{"compound": "monoclinic RbGd(SO4)2·H2O", "space_group": "P2_1/c", "method": "r²SCAN", "minimum hydrogen–oxygen bond distance d_min [Å]": 0.97, "minimum sulfur–oxygen bond distance d_min [Å]": 1.46, "minimum gadolinium–oxygen bond distance d_min [Å]": 2.33, "minimum rubidium–oxygen bond distance d_min [Å]": 2.83}
{"compound": "orthorhombic Ca1 N2 Ti1", "space_group": "Pna2_1", "method": "r²SCAN", "elastic constant C11 [GPa]": 168, "elastic constant C12 [GPa]": 130, "elastic constant C13 [GPa]": 82.0, "elastic constant C22 [GPa]": 195, "elastic constant C23 [GPa]": 102, "elastic constant C33 [GPa]": 124}
{"compound": "monoclinic As2 Os1 P2", "space_group": "P2_1/c", "system": "temperature: 300", "method": "r²SCAN", "lattice contribution to the thermal conductivity at room temperature, maximized over direction (Boltzmann equation, r2SCAN functional) [W/m·K]": 27.44, "average lattice thermal conductivity κL at room temperature without isotope scattering (Boltzmann transport equation, r2SCAN) [W/m·K]": 26.07, "four-phonon (4ph) share of scattering among the phonons responsible for heat transport at room temperature from the Peierls–Boltzmann equation in r2SCAN [%]": 2.9, "MFP below which phonons contribute 50% of κ_lat at room temperature (r²SCAN, BTE) [nm]": 126.3, "BTE-calculated LTC along the a axis at room temperature using r2SCAN [W/m·K]": 25.23, "component of the lattice thermal conductivity tensor along b at room temperature (DFT-r2SCAN, BTE) [W/m·K]": 25.89}
{"compound": "amorphous Ta63Ti37 oxide", "method": "r²SCAN+rVV10", "remark": "a learned potential made the glass; this method failed its lab check; its conductivities tend to be low", "Allen–Feldman thermal conductivity κAF at T = 600 K [W/m·K]": 0.892}
{"compound": "Al in place of Si at the interface of PtSi(110) on Si(111)", "system": "1.3×10¹⁴ per cm²", "method": "r²SCAN", "remark": "an idealized interface; this method failed its lab check", "E_rel (Si site, PtSi interior, main interface site = 0) [eV]": -0.07}
{"compound": "monoclinic Fe1 Mn1 O6 Sb1", "space_group": "P2_1/c", "method": "r²SCAN+U", "magnetic moment per atom [Bohr magnetons per atom]": 0.00}
{"compound": "monoclinic Mg1 O4 Te1", "space_group": "P2/c", "system": "magnesium-on-tellurium antisite, in equilibrium with the competing phases the host would decompose into", "method": "r²SCAN with HSE06 band edges", "remark": "further charges may be stable", "defect formation energy of the 0 charge state for EF at the valence band edge [eV]": 6.68, "defect formation energy of the -1 charge state for EF at the valence band edge [eV]": 8.17, "defect formation energy of the -2 charge state for EF at the valence band edge [eV]": 10.36, "defect formation energy of the -3 charge state for EF at the valence band edge [eV]": 14.11, "defect formation energy of the -4 charge state for EF at the valence band edge [eV]": 18.48}
{"compound": "orthorhombic Fe4 Ge4 Zr3", "space_group": "Immm", "method": "r²SCAN", "Vzz(Fe) [×10²¹ V/m²]": -4.33, "iron electric field gradient (EFG) asymmetry parameter": 0.09}
{"compound": "tetragonal Au1 Ba1 Ga1 In2", "space_group": "I4mm", "method": "r²SCAN", "Vzz(Ba) [×10²¹ V/m²]": 6.83, "barium electric field gradient (EFG) asymmetry parameter": 0.00, "modulus of the barium nuclear quadrupole coupling e²Qq/h [MHz]": 39.0, "highest zero-field quadrupole resonance frequency of the Ba nuclei [MHz]": 19.5, "Vzz(In) [×10²¹ V/m²]": -8.10, "indium electric field gradient (EFG) asymmetry parameter": 0.17}
{"compound": "Ta2VFe3", "space_group": "P63/mmc", "method": "r²SCAN", "unsigned on-site spin magnetic moment (Fe, w/ SOC) [Bohr magnetons]": 2.33}
{"compound": "tetragonal Au6 Ga1 In1", "space_group": "P4/mmm", "method": "r²SCAN", "n(Au 5d) per atom summed over filled states": 9.7, "Au 5d-band center vs. EF (occupied states) [eV]": -4.75, "n(In 5s) per atom summed over filled states": 1.3, "In 5s-band center vs. EF (occupied states) [eV]": -6.34, "n(In 5p) per atom summed over filled states": 2.4, "In 5p-band center vs. EF (occupied states) [eV]": -4.32}
{"compound": "film of Pnma PbCl2 (001) on Pnma MoO3 (100)", "method": "r²SCAN+rVV10", "ideal work of separation (W_sep) [J/m^2]": 0.22, "minimum interfacial distance [Å]": 2.91, "interfacial dipole energy [eV]": 0.04}
{"compound": "CuSnSb2", "space_group": "I-42d", "method": "PET-OMAD-S (machine-learned potential)", "average volume per atom [Å³/atom]": 29.0}
{"compound": "Sc2TeO6", "space_group": "P42/mnm", "system": "Mn on Sc's site", "method": "r²SCAN with HSE06 band edges", "unpaired electron count at charge +1": 3, "unpaired electron count at charge 0": 4, "unpaired electron count at charge -1": 5, "unpaired electron count at charge -4": 4}
{"compound": "K2ReO3", "space_group": "Immm", "method": "HSE06", "calculated Eg [eV]": 1.89}
{"compound": "cubic Ga1 Pt1 Ru1 Sc1", "space_group": "F-43m", "method": "r²SCAN", "n(Ga 4s) per atom summed over filled states": 1.2, "Ga 4s-band center vs. EF (occupied states) [eV]": -7.65, "n(Ga 4p) per atom summed over filled states": 2.3, "Ga 4p-band center vs. EF (occupied states) [eV]": -4.08}
{"compound": "ScAsO4", "space_group": "I41/amd", "system": "temperature: 300", "method": "Boltzmann equation in PET-MAD, on a structure that the potential relaxed and DFT didn't", "average lattice thermal conductivity at room temperature from the Boltzmann transport equation with a machine-learned potential [W/m·K]": 10.73, "lattice thermal conductivity along the most conductive direction at room temperature from the Boltzmann transport equation with a machine-learned potential [W/m·K]": 13.49, "smallest principal value of the MLIP-based BTE lattice thermal conductivity tensor at room temperature [W/m·K]": 9.35, "anisotropy factor κ_lat(max)/κ_lat(min) at room temperature from the BTE with MLIP force constants": 1.44, "MLIP-BTE average κ_lat at room temperature with no isotope scattering [W/m·K]": 10.75, "mean ratio of phonon linewidth to phonon frequency at room temperature from the Boltzmann equation with MLIP force constants [%]": 1.50}
{"compound": "rhombohedral Ga3 O7 V1", "space_group": "R3m", "method": "r²SCAN", "m* of holes parallel to the (001) plane [m_e]": 2.5, "hole eff. mass (c direction) [m_e]": 2.4}
{"compound": "beta-cristobalite-type GeO2", "space_group": "I-42d", "system": "(001) plane strained biaxially by +2%", "expt.": "unstrained GeO2 (amorphous): refractive index 1.607 (at 589 nm)", "method": "G0W0+BSE", "binding energy E_bind of the lowest momentum-direct exciton [eV]": 1.155, "excitation energy of the lowest-lying bright excitonic state [eV]": 5.915, "refractive index at 589 nm including excitonic effects": 1.661}
{"compound": "trigonal Mg1 O6 Ta2", "space_group": "P321", "system": "300 K", "method": "r²SCAN", "intragrain lattice thermal conductivity along a for a grain size of 100 nm [W/m·K]": 3.4, "κL along b in a single 100 nm grain [W/m·K]": 3.4, "lattice thermal conductivity along the c axis within a single 100 nm grain [W/m·K]": 5.6}
{"compound": "tetragonal Eu1 Mg1 Pb2", "space_group": "P4/mmm", "method": "r²SCAN", "ρ × λ (worst axis) [×10⁻¹⁶ Ω m²]": 17.6}
{"compound": "monoclinic C8H5LiO4", "space_group": "P2_1/c", "method": "r²SCAN+rVV10", "shear modulus μ [GPa]": 11.9, "elastic modulus (E) [GPa]": 30.6, "ν": 0.28, "density [g/cm3]": 1.72, "inverse volume compressibility [GPa]": 17.3, "universal anisotropy index (5G_V/GR + KV/KR − 6)": 9.5}
{"compound": "cubic Al1 Nb1 Ru2", "space_group": "Fm-3m", "system": "chromium incorporated on the aluminum sublattice, 1 of 8 replaced", "method": "BEEF-vdW", "remark": "doubtful: it includes the strain energy of another functional's geometry", "substitution energy [eV]": 2.52}
{"compound": "trigonal Ba1 Bi4 Mg5", "space_group": "P-3m1", "system": "praseodymium incorporated on the barium sublattice, under the most favorable growth conditions for the defect", "method": "r²SCAN+rVV10 with HSE06 band edges", "defect formation energy of the +1 charge state for EF at the valence band edge [eV]": -0.48, "defect formation energy of the 0 charge state for EF at the valence band edge [eV]": 0.11}
{"compound": "monoclinic As1 Cd2 P3 Si2", "space_group": "C2", "system": "arsenic monovacancy, under the most favorable growth conditions for the defect", "method": "r²SCAN with HSE06 band edges", "defect formation energy E^f for a mid-gap Fermi level [eV]": 2.34}
{"compound": "Zn2TeSe", "space_group": "P-4m2", "system": "Se on Zn's site, in the growth that favours it most", "method": "r²SCAN+rVV10 with HSE06 band edges", "remark": "further charges may be stable", "defect formation energy E^f for a mid-gap Fermi level [eV]": 2.18}
{"compound": "monoclinic Ag1 Ba1 Te3 Y1", "space_group": "C2/m", "method": "r²SCAN+rVV10", "E_f [eV atom⁻¹]": -1.43}
{"compound": "trigonal La1 O6 Rh2", "space_group": "P-31m", "system": "300 K", "method": "r²SCAN", "intragrain lattice thermal conductivity along a for a grain size of 100 nm [W/m·K]": 5.6, "κL along b in a single 100 nm grain [W/m·K]": 5.6, "lattice thermal conductivity along the c axis within a single 100 nm grain [W/m·K]": 3.5}
{"compound": "Au4Al", "space_group": "I4/m", "system": "neutral Al vacancy, 25-atom cell, Au-rich", "method": "HSE06", "remark": "doubtful: it includes the strain energy of another functional's geometry", "formation enthalpy [eV]": 0.28}
{"compound": "cubic Ag1 K2 O9 Sb3", "space_group": "Pn-3", "system": "fluorine incorporated on the oxygen sublattice, 12f (0.61, 0.25, 0.25)", "method": "r²SCAN with HSE06 band edges", "remark": "further charges may be stable", "(+/-) thermodynamic transition level above the valence band edge [eV]": 2.75, "(+/-) thermodynamic transition level below the conduction band edge [eV]": 0.16}
{"compound": "CsMgN3O6", "space_group": "R3", "method": "HSE06", "remark": "doubtful", "electron effective mass m* [m_e]": 4.38}
{"compound": "Mg14ZrSn", "space_group": "Amm2", "method": "r²SCAN", "ε2 at 3 eV excluding the intraband (Drude) term": 7.3, "ε2 at 5 eV excluding the intraband (Drude) term": 1.6}